[hybrid DFT (HSE06)] cubic calcium fluoride (space group Fm-3m), (Y_Ca–Y_Ca) defect complex (remark: the host may rearrange around Y_Ca–Y_Ca(0); the host may rearrange around Y_Ca–Y_Ca(-1)): (0/-1) defect level above the top of the valence band = 8.70 eV, (0/-1) defect level below the bottom of the conduction band = 0.75 eV
[DFT (r2SCAN)] monoclinic Ni5 Si4 Sr2 (space group C2/m): formation energy = -0.57 eV atom⁻¹
[hybrid DFT (HSE06)] rhombohedral Fe1 O6 Ti1 Tl2 (space group R3): largest sphere-integrated Fe moment magnitude = 4.03 μB, largest sphere-integrated Tl moment magnitude = 0.18 μB
[r2SCAN+rVV10] orthorhombic Cs3 Se4 Ta1 (space group Pnma): formation energy = -1.41 eV atom⁻¹
[r2SCAN+rVV10] tetragonal Br5 Rb1 Sn2(001) slab (space group I4/mcm), top layer a half-occupied layer of Rb, then 2 Br: isotropic surface stress f (tensile positive) = -0.1 N/m
[PET-OMAD-S+D3(BJ) (machine-learned potential)] Y2CBr2 (space group R-3m), sheet, 3 layers: cleavage energy = 0.47 J/m²
[r2SCAN+rVV10] Cr(110) bonded to Al-terminated V2AlC(0001) (211 MAX type): work of interfacial separation per unit area = 3.97 J/m², work of adhesion W_ad (at most 2γ_metal) = 3.97 J/m², Young contact angle θ_Y = 74.5 deg, interfacial separation = 2.28 angstrom
[hybrid DFT (HSE06)] trigonal Cd1 Cl6 K1 Np1 (space group P-31c): calculated E_g = 3.41 eV
[r2SCAN+rVV10] Fm-3m YN(100) on Fd-3m C(100): shortest interfacial contact distance = 2.83 angstrom, interface dipole potential = -1.30 eV
[hybrid DFT (HSE06)] HgSe0.5Te0.5 (space group P3221), random solid solution: calculated E_g = 1.15 eV
[DFT (r2SCAN)] trigonal F2 S1 Sr2 (space group P-3m1): valence-band separation E_v1 − E_v2 = 0.00 eV
[DFT (r2SCAN)] tetragonal C1 Mn1 Y2 Zn1 (space group P4/mmm): intensity reflection coefficient at 450 nm = 47 %, intensity reflection coefficient at 550 nm = 49 %, intensity reflection coefficient at 633 nm = 48 %, intensity reflection coefficient at 650 nm = 47 %
[DFT (r2SCAN)] NaCl-type americium phosphide: saturation magnetization = 1.45 T, P(E_F) = 100 %
[DFT (r2SCAN)] CaNi4In (space group F-43m): saturation magnetization = 0.086 T, P(E_F) = -17 %
[PET-MAD-S 1.6 (machine-learned potential)] hexagonal In6 Ir1 Se1 Te1 (space group P-62c): formation energy = -0.20 eV atom⁻¹
[rVV10] monoclinic F1 Mg1 O2 Sb1 (space group P21/m): crystallographic density D_x = 4.703 g/cm^3, mean nearest-neighbour (NN) spacing = 1.995 angstrom, lattice parameter along the a axis = 4.830 angstrom, b-axis lattice constant = 3.941 angstrom, unit cell dimension c = 7.312 angstrom, β (conventional cell) = 91.05 deg
[DFT-PBEsol] Z-phase TaCrN (space group P4/nmm), biaxially strained by -1.5% in the (001) plane: lowest optical phonon frequency at Γ (imaginary shown as negative) = 110.5 cm^-1
[hybrid DFT (HSE06)] trigonal Cl8 Cu1 Mn2 Tl3 (space group P-3m1): calculated E_g (direct) = 3.58 eV, calculated band gap including spin-orbit coupling = 3.15 eV
[DFT (r2SCAN)] rhombohedral Ba2 Mg17 (space group R-3m): absorptive part of the interband relative permittivity at 0.5 eV = 101, absorptive part of the interband relative permittivity at 0.75 eV = 56, absorptive part of the interband relative permittivity at 1 eV = 50, absorptive part of the interband relative permittivity at 1.25 eV = 43, absorptive part of the interband relative permittivity at 1.5 eV = 36, absorptive part of the interband relative permittivity at 2 eV = 15
[DFT (r2SCAN)] Ni–Ti–Ta–N glass (68 at.% Ni, 12 at.% Ti, 11 at.% Ta and 9 at.% N) (remark: a learned potential made the glass): dens. = 9.518 g/cm^3, per-atom formation energy = -0.265 eV atom⁻¹
[DFT-PBEsol] monoclinic Ca6 Se1 Te5 (space group C2/m), I_Te defect (site 1 of 3), 1-in-20 replacement (remark: doubtful): substitution energy = 0.28 eV
[hybrid DFT (HSE06)] triclinic Cs1 F8 H2 W1 (space group P-1): largest sphere-integrated W moment magnitude = 0.42 μB
[r2SCAN+rVV10] monoclinic Sb2 Sr1 (space group P21/m): L* (CIELAB colour) = 74, CIELAB a* = 0.00, CIE b* = -4, C* (CIELAB color) = 4
[DFT (r2SCAN)] tetragonal C6 Nb5 Sc1 (space group P4/mmm): G-modulus = 207 GPa, Young's modulus (Y) = 500 GPa
[DFT (r2SCAN)] tetragonal Nb1 Sb2 Sn2 Ti1 (space group P4mm): L* (CIELAB colour) = 77, CIELAB a* = 1, CIE b* = -3, C* (CIELAB color) = 3
[r2SCAN+U] MnSO3 (space group R-3): bulk elastic modulus = 68 GPa
[r2SCAN+D3(BJ)+SOC] Cs2AgRhCl6 (space group P-3m1): formation energy = -1.49 eV atom⁻¹
[r2SCAN+SOC] orthorhombic Cl3 N1 Pr2 (space group Ibam), free carriers (electrons): S at carrier concentration 1e+18 cm⁻³ and T = 300 K = -611 μV K⁻¹, S at carrier concentration 1e+19 cm⁻³ and T = 300 K = -413 μV K⁻¹, S at carrier concentration 1e+20 cm⁻³ and T = 300 K = -225 μV K⁻¹, S at carrier concentration 1e+21 cm⁻³ and T = 300 K = -79 μV K⁻¹
[DFT (r2SCAN)] monoclinic Al8 Ir2 Si1 (space group C2/m) (remark: metallic, and in good metals electrons carry most of the heat): bulk-to-shear modulus ratio = 1.66, speed of sound (longitudinal) = 6.35 km s⁻¹, shear sound velocity = 3.67 km s⁻¹, v_m = 4.07 km s⁻¹, Debye temperature = 489 K, minimum lattice thermal conductivity = 1.2 W/(m·K)
[DFT (r2SCAN)] cubic Hf1 In1 Ir1 Ru1 (space group F-43m): G-modulus = 112 GPa, Young's modulus (Y) = 285 GPa, Poisson's ratio = 0.28, crystallographic density D_x = 14.6 g/cm^3, bulk modulus B = 215 GPa, universal anisotropy factor A_U = 0.09
[optB86b-vdW] cubic Al16 Ir7 Ti6 (space group Fm-3m), Mn_Ir defect (site 1 of 2), 1-in-7 replacement (remark: doubtful: it includes the strain energy of another functional's geometry): substitution energy = 2.45 eV
[r2SCAN+U shifted to the HSE06 gap] rhombohedral F6 Mn1 Ra1 (space group R-3m): long-wavelength index of refraction = 1.63, optical dielectric constant = 2.66, real refractive index (589 nm) = 1.65, long-wavelength Δn = 0.022, Δn at 589 nm = 0.023, Abbe number (ν_d) = 44